Simulation summary

Compound, Symmetry, Method, Unit-cell volume (Z = 2) [Å³]
Ca6La4Y2O15, C2/m, r2SCAN, 819.7